r2SCAN meta-GGA predicts that LaScAg₂F₈ [I4/mmm, tetragonal] has a me* of 0.61 m_0.
r2SCAN meta-GGA predicts that KNaSnSi3As6 [C2/c] (temperature: 300) has a r2SCAN-BTE phonon thermal conductivity at 300 K, maximised over all directions of 0.81 W/m·K, a r2SCAN-BTE orientationally averaged lattice thermal conductivity at 300 K in the isotopically pure limit of 0.67 W/m·K, a relative weight of four-phonon processes in the scattering of heat-conducting phonons at 300 K (r2SCAN Boltzmann transport) of 25.3 %, a phonon mean free path at which the normalized cumulative κL reaches 0.5 (BTE with r2SCAN, T = 300 K) of 6.5 nm, a lattice thermal conductivity along the a axis at 300 K from the Boltzmann transport equation with r2SCAN of 0.81 W/m·K and a b-axis lattice thermal conductivity at 300 K from the Boltzmann transport equation with r2SCAN of 0.81 W/m·K.
r2SCAN meta-GGA gives CaCrO₄ [Cmcm, orthorhombic] an E above hull of 41 meV per atom, a cohesion energy of 5.31 eV/atom and a density ρ of 2.84 g/cm³. In experiments on CaCrO4 (I41/amd), the density is 3.12 g/cm³.
HSE06 with spin–orbit coupling predicts that n-type carriers in In₃GaF₆ [Fmmm, orthorhombic] has a Seebeck coefficient at 600 K and a carrier concentration of 1e+18 cm⁻³ of -630 uV/K, a Seebeck coefficient at 600 K and a carrier concentration of 1e+19 cm⁻³ of -433 uV/K, a Seebeck coefficient at 600 K and a carrier concentration of 1e+20 cm⁻³ of -243 uV/K and a Seebeck coefficient at 600 K and a carrier concentration of 1e+21 cm⁻³ of -83 uV/K.
r2SCAN meta-GGA predicts that CuInZrS₃ [P2₁/m, monoclinic] has a mean Cu on-site force constant of 74 N/m, a mean In on-site force constant of 16 N/m, a mean Zr on-site force constant of 162 N/m and a mean S on-site force constant of 113 N/m.
DFT (PBEsol) predicts that SrZnC₂O₆ [R3̄, rhombohedral] (biaxially strained by +1.5% in the (101̄0) plane) has a frequency of the lowest Γ-point optical mode (negative values denote imaginary frequencies) of 86.27 cm-1, a one-third of the trace of the high-frequency dielectric tensor of 3.038 and a n_avg (long-wavelength limit, mean over directions) of 1.743.
r2SCAN meta-GGA predicts that YAg₂CuF₈ [P1̄, triclinic] has a G of 23.3 GPa, a tensile modulus of 63.5 GPa, a Poisson coefficient of 0.36, a density ρ of 5.32 g/cm³, a B of 74.9 GPa and a universal anisotropy of 0.89.
r2SCAN meta-GGA gives Mg2Ir [Cmcm] a B0 of 109 GPa.
r2SCAN meta-GGA gives Mg₂RuIn [Imm2, orthorhombic] an intraband plasma frequency of 3.42 eV, an rms band velocity at the Fermi level of 5.96 ×10⁵ m/s, a product of resistivity and mean free path of 25.4 ×10⁻¹⁶ Ω m², a lowest free-carrier plasma energy of 2.17 eV, a highest plasma frequency ωp in any direction of 4.63 eV and a ρλ product along the best axis of 14.4 ×10⁻¹⁶ Ω m².
r2SCAN meta-GGA predicts that CsBaCrH6 [P3m1] has an E above hull of 33 meV per atom, a cohesion energy of 2.60 eV/atom and a density ρ of 3.77 g/cm³.
r2SCAN+rVV10 gives iron diphosphide (101) covered by Cu₂HgGeS₄(001) a work of separation W_sep of 1.13 J/m2, a shortest distance across the interface of 2.26 Å and an interface dipole barrier of -0.15 eV.
HSE06 hybrid DFT predicts that K2S3O6 [Pnma] has a computed band-gap energy of 5.07 eV.
r2SCAN meta-GGA predicts that Ta5Ru6Zn [Cmmm] has an electronic DOS at the Fermi energy of 0.83 per eV per atom.
HSE06 hybrid DFT predicts that ZnS [P63mc] has an electronic contribution to the dielectric constant of 5.14, an optical index n of 2.27, a birefringence Δn of 0.003, a reflectance in the transparent region below the gap of 0.150 and an electronic polarizability αe of 5.42 Å³ per formula unit. As measured, ZnS (ZnS type) has an electronic permittivity of 5.07. As measured, ZnS (wurtzite, P63mc) has a size of the birefringence of 0.004 (single crystal, at 1400 nm). As measured, ZnS (β, cubic, F-43m) has a refractive index of 2.368 (single crystal, at 589 nm).
r2SCAN+U gives Li2PbNpBr8 [P-1] a m(Np) of 2.99 Bohr magnetons.
r2SCAN meta-GGA gives V₅GaSi₂ [I4/mcm, tetragonal] a net magnetic moment μ of 0.00 Bohr magnetons per atom.